compound	space group	method	volume of the unit cell (8 atoms) [Å³]
InMg$_{2}$Ru	Imm2	r2SCAN-L	140.4